compound & symmetry & functional & result \\
\hline
Sr3Ga2SnPb & Imm2 & HSE06 & volume of the conventional unit cell 443.1 Å³; number of atoms in the cell 14 \\
Pb6IrO & P-31m, #162 & SevenNet-l3i5 (machine-learned potential) & cell volume 213.4 Å³; number of atoms in the cell 8 \\
ZrZnCoAl & F-43m, #216 & rev-vdW-DF2 & volume of the conventional unit cell 236.7 Å³; number of atoms in the cell 16 \\
SnCSi6 & Pmm2, #25 & GFN1-xTB (tight binding) & volume of the unit cell (8 atoms) 155.6 Å³ \\
Fr2AgBiCl6 & Fm-3m, #225 & r²SCAN+rVV10 & conventional cell volume (Z = 4) 1247 Å³; volume per atom 31.17 Å³ \\
TiHfGe2Si2 & F222 & PBE & cell volume V 388.9 Å³; number of formula units Z 4 \\
CaO & F-43m & r2SCAN & volume of the unit cell 141.7 Å³; number of formula units Z 4 \\
YC & Cmcm & r2SCAN & unit cell volume (8 atoms) 129.3 Å³ \\
Mg5Zr2Ta2 & Immm, #71 & PET-OMAD-S (machine-learned potential) & unit cell volume (18 atoms) 376.4 Å³ \\
Tl6Se2S & P31m, #157 & HSE06+D3 & conventional cell volume (Z = 1) 263.3 Å³; volume per atom 29.26 Å³ \\
Pb2HgSnS4 & R-3m, #166 & LDA & cell volume (hexagonal axes) 551.1 Å³; number of atoms in the cell 24; volume per atom 22.96 Å³ \\
Hf2Te & C2/m, #12 & r2SCAN & cell volume (Z = 8) 577.2 Å³; volume per atom 24.05 Å³ \\
LaMg3Ir & P21/m, #11 & r2SCAN & unit cell volume (Z = 2) 233.5 Å³ \\
Ac5O4(TeO3)2I3 & C2/m, #12 & r2SCAN & cell volume V (Z = 2) 905.2 Å³; volume per atom 22.63 Å³ \\
Ti5Cu3Ga2 & P3m1, #156 & PBEsol & cell volume V (10 atoms) 148.7 Å³ \\
FeNb2S6 & Cm, #8 & HSE06+D3 & unit cell volume 325.9 Å³; number of formula units Z 2 \\
HfTi3CN & Amm2, #38 & PBEsol & volume of the unit cell (Z = 2) 158.3 Å³ \\
Sc2PBr & P4/mmm, #123 & PET-MAD-S 1.6 (machine-learned potential) & volume of the unit cell (4 atoms) 74.65 Å³ \\
ThSi2-type barium digermanide & - & revPBE & cell volume V 354.2 Å³; number of atoms in the cell 12; volume per atom 29.52 Å³ \\
BiNbO4 & C2/c & LC-ωPBE & unit cell volume (Z = 4) 310.4 Å³; volume per atom 12.93 Å³ \\
Nb2NiSe4S2 & C2/m, #12 & r²SCAN+rVV10 & unit-cell volume (Z = 2) 378.9 Å³; volume per atom 21.05 Å³ \\
K5AuO2S & P4/mmm, #123 & SevenNet-l3i5 (machine-learned potential) & unit cell volume (Z = 1) 256.8 Å³ \\
VNbC2 & R-3m & PBEsol & cell volume (hexagonal axes) 240.2 Å³; number of atoms in the cell 24; volume per atom 10.01 Å³ \\
AgNCS & P21/m, #11 & rVV10 & unit cell volume (8 atoms) 152.5 Å³ \\